First-principles data

Crystal & Space group & Theory & Remark & Net magnetic moment [μB/atom] \\
\hline
tetragonal TaRuFe2 & P4/mmm, No. 123 & DFT-LDA & - & 0.42 \\
tetragonal Fe3Ga2Al & P4/mmm, No. 123 & AM05 & - & 0.34 \\
Ag5In2F12 & C2/m & r2SCAN meta-GGA & - & 0.00 \\
hexagonal GaVS2 & P-6m2, No. 187 & r2SCAN meta-GGA & - & 0.00 \\
tetragonal Pd12Au3Ga & P4/mmm, No. 123 & r2SCAN meta-GGA & - & 0.04 \\
Y6Co2Au & Immm & r2SCAN meta-GGA & - & 0.00 \\
monoclinic CoZr4S8 & C2/m, No. 12 & r2SCAN meta-GGA & - & 0.13 \\
monoclinic KNa2GdBr6 & P2_1, No. 4 & r2SCAN meta-GGA & the magnetic order is undecided & 0.70 \\